First-principles data

| Compound | Space group | Case | Method | Remark | Result |
|---|---|---|---|---|---|
| ZrS₂ | R3̄m, no. 166 | P on the S site, Wyckoff site 6c, atomic coordinates 0, 0, 0.38 | DD-RSH-CAM | further charges may be stable | ε(+/−) − E_v 0.77 eV; E_c − ε(+/−) 1.05 eV |
| rhombohedral YOF | - | O interstitial | r2SCAN with HSE06 band edges | - | ε(2+/+) − E_v 1.03 eV; E_c − ε(2+/+) 5.61 eV; ε(+/0) − E_v 1.17 eV; E_c − ε(+/0) 5.47 eV; ε(0/−) − E_v 2.55 eV; E_c − ε(0/−) 4.09 eV |
| beta-Cs₂SO₄ | - | Ca on the Cs site, Wyckoff site 4c, atomic coordinates 0.33, 0.25, 0.91 | DD-RSH-CAM | further charges may be stable | ε(+/0) − E_v 8.29 eV; E_c − ε(+/0) 1.62 eV; ε(0/−) − E_v 9.06 eV; E_c − ε(0/−) 0.85 eV |
| BaSb₂O₆ | P3̄1m, no. 162 | Cl on the O site | DD-RSH-CAM | further charges may be stable | ε(+/−) − E_v 5.89 eV; E_c − ε(+/−) 0.91 eV |
| Sr₂CaP₂ | Ibam, no. 72 | H at an interstitial site | HSE06 | - | ε(+/−) − E_v 0.92 eV; E_c − ε(+/−) 1.04 eV |
| AgAuO2 | P21/c | Sr on Ag's site | HSE06 | - | ε(+/0) − E_v 1.73 eV; E_c − ε(+/0) 0.08 eV |
| BaSnF₆ | R3̄, no. 148 | O on the F site | r2SCAN with HSE06 band edges | - | ε(2+/+) − E_v 1.21 eV; E_c − ε(2+/+) 6.63 eV; ε(+/0) − E_v 1.86 eV; E_c − ε(+/0) 5.99 eV; ε(0/−) − E_v 4.56 eV; E_c − ε(0/−) 3.29 eV |
| triclinic Ag₂Mo₂O₇ | - | Ag interstitial | HSE06 | further charges may be stable | ε(+/0) − E_v 2.67 eV; E_c − ε(+/0) 0.42 eV |
| alpha-quartz SiO₂ | - | pair made of B on the Si site and N on the O site | HSE06 | B_Si–N_O(+2) has rearranged away from the named sites; the host may rearrange around B_Si–N_O(+2) | ε(2+/+) − E_v 0.17 eV; E_c − ε(2+/+) 7.62 eV |
| K3Ge(OH)S3·H2O | P-1 | O vacancy, site 2i at 0.46 0.51 0.21 | HSE06 | further charges may be stable | ε(2+/0) − E_v 1.28 eV; E_c − ε(2+/0) 2.99 eV |
| alpha-Al₂O₃ | R3̄c, no. 167 | pair made of Ga on the Al site and N on the O site | r2SCAN | Ga_Al–N_O(+4) may not be converged | ε(4+/3+) − E_v -0.62 eV |
| SrCuSF | P4/nmm, no. 129 | vacancy on the S sublattice | DD-RSH-CAM | - | ε(−/2−) − E_v 3.68 eV; E_c − ε(−/2−) 0.25 eV |
| ordered In₀.₅Al₀.₅As | R3m, no. 160 | Si on the Al site | HSE06 | - | ε(+/0) − E_v 1.38 eV; E_c − ε(+/0) 0.00 eV |
| Ag2HgSiS4 | I-42m | Hg vacancy | HSE06 | further charges may be stable | ε(2+/0) − E_v 0.21 eV; E_c − ε(2+/0) 1.32 eV; ε(0/2−) − E_v 0.41 eV; E_c − ε(0/2−) 1.12 eV |
| K₂AgAs₃Se₆ | P2₁/c, no. 14 | Sn on the As site, atomic position 4e: 0.39, 0.17, 0.51 | HSE06 | - | ε(+/0) − E_v 0.32 eV; E_c − ε(+/0) 1.82 eV; ε(0/−) − E_v 0.71 eV; E_c − ε(0/−) 1.43 eV |
| ZrMo2O8 | C2/m | Mo on Zr's site | HSE06 | - | ε(2+/+) − E_v 2.43 eV; E_c − ε(2+/+) 2.00 eV; ε(+/0) − E_v 2.92 eV; E_c − ε(+/0) 1.51 eV; ε(0/−) − E_v 3.35 eV; E_c − ε(0/−) 1.08 eV |
| MgHgZn2Se4 | I-42m | F on Se's site | r2SCAN+rVV10 with HSE06 band edges | - | ε(+/−) − E_v 1.37 eV; E_c − ε(+/−) 0.61 eV |
| SrBiSe2F | P4/nmm | Se vacancy, site 2c at 0.25 0.25 0.81 | HSE06 | further charges may be stable; By its imaginary polar vibration the perfect crystal would distort at 0 K, and these numbers are for the undistorted form | ε(2+/+) − E_v 1.00 eV; E_c − ε(2+/+) 0.00 eV; ε(+/0) − E_v 1.00 eV; E_c − ε(+/0) 0.00 eV |
| Si2N2O | Cmc21 | interstitial H | HSE06 | - | ε(+/−) − E_v 3.82 eV; E_c − ε(+/−) 2.78 eV |
| SrWON₂ | P1, no. 1 | vacancy on the W sublattice, 1a position with (x, y, z) = (0.64, 0.62, 0.11) | HSE06 | - | ε(2+/+) − E_v 1.39 eV; E_c − ε(2+/+) 0.02 eV; ε(+/0) − E_v 1.41 eV; E_c − ε(+/0) 0.00 eV |
| TiSn₇O₁₆ | Immm, no. 71 | N on the O site, Wyckoff position 8l (0, 0.19, 0.12) | r2SCAN with HSE06 band edges | further charges may be stable | ε(0/−) − E_v 2.14 eV; E_c − ε(0/−) 1.25 eV |
| Ca3Al2As4 | C2/c | As vacancy, site 8f at 0.15 0.09 0.94 | r2SCAN with HSE06 band edges | further charges may be stable | ε(2−/3−) − E_v 1.66 eV; E_c − ε(2−/3−) 0.07 eV |
| K₂Na₄Be₂O₅ | P4₂/mnm, no. 136 | O interstitial | r2SCAN with HSE06 band edges | further charges may be stable | ε(0/2−) − E_v 2.53 eV; E_c − ε(0/2−) 1.62 eV |
| cubic Y₂O₃ | - | pair made of N on the O site and a vacancy on the Y sublattice | HSE06 | N_O–v_Y(-4) may not be converged | ε(3−/4−) − E_v 4.07 eV; E_c − ε(3−/4−) 1.59 eV |
| Ag2GaAlSe4 | I-4 | Si on Al's site | HSE06 | - | ε(+/0) − E_v 1.86 eV; E_c − ε(+/0) 0.02 eV |
| reidite (ZrSiO₄) | - | N on the O site | HSE06 | - | ε(3+/2+) − E_v 0.95 eV; E_c − ε(3+/2+) 5.03 eV; ε(2+/+) − E_v 1.20 eV; E_c − ε(2+/+) 4.78 eV; ε(+/0) − E_v 1.53 eV; E_c − ε(+/0) 4.45 eV |
| beta-Ga₂O₃ | C2/m, no. 12 | pair made of In on the Ga site and Li on the Ga site | PBE0 | - | ε(0/−) − E_v 1.75 eV; ε(−/2−) − E_v 2.06 eV |
| ordered GeTe₀.₈₇₅Se₀.₁₂₅ | R3m, no. 160 | Pm on the Ge site, crystallographic site 9b, atomic coordinates (0.17, 0.83, 0.33) | HSE06 | 4f levels left out | ε(+/0) − E_v 0.62 eV; E_c − ε(+/0) 0.00 eV |
| CaAs | P6̄2m, no. 189 | H at an interstitial site | HSE06 | - | ε(0/−) − E_v 0.05 eV; E_c − ε(0/−) 0.34 eV |
| Cu₂CdSiSeS₃ | Cm, no. 8 | Pr on the Cd site | HSE06 | 4f levels left out | ε(+/0) − E_v 2.06 eV; E_c − ε(+/0) 0.03 eV |
| AgIn(SO₄)₂ | C2/m, no. 12 | Sn on the In site | r2SCAN with HSE06 band edges | - | ε(+/−) − E_v 2.48 eV; E_c − ε(+/−) 1.83 eV |
| wurtzite AlN | - | Ca on the Al site | PBE0 | - | ε(+/0) − E_v 0.83 eV; ε(0/−) − E_v 1.40 eV |